At the vdW-DF-C09 level, ordered Hf₀.₅Zr₀.₅SnSe₄ [P1̄, no. 2] shows a unit cell volume (12 atoms) of 304.8 Å³. At the r2SCAN level, Sc₃Sn₄B [C2, no. 5] shows a unit cell volume of 2739 Å³, a number of formula units Z of 16 and a volume per atom of 21.40 Å³. According to BEEF-vdW, VCr₆ [C2/m, no. 12] has a unit cell volume of 165.0 Å³ and a number of atoms in the cell of 14. According to vdW-DF2, ScCuAg₂ [P4mm, no. 99] has a unit cell volume (Z = 1) of 76.59 Å³. According to r2SCAN+rVV10, Pb3Cd2S5 [R3m] has a unit cell volume (hexagonal axes) of 793.5 Å³ and a number of atoms in the cell of 30. According to r2SCAN, ZrRhPdPt [Pmmm, no. 47] has a unit cell volume of 63.22 Å³ and a number of atoms in the cell of 4. At the r2SCAN level, PbRh2S6 [P-31m] shows a unit cell volume (9 atoms) of 174.6 Å³. At the vdW-DF level, GeGa₄Te₇ [P3̄m1, no. 164] shows a unit cell volume of 370.1 Å³ and a number of atoms in the cell of 12.